DFT results

Crystal; Space group; Functional; Result
Mg4RhPtGe2; P-6m2; r2SCAN; "mean Bader charge (Mg) 1.55 e; mean Bader charge (Rh) -2.62 e; mean Bader charge (Pt) -2.67 e; mean Bader charge (Ge) -0.46 e"
HfTi₄Al; Cmmm, #65; r2SCAN; "mean Bader charge (Ti) 0.36 e; mean Bader charge (Al) -1.18 e"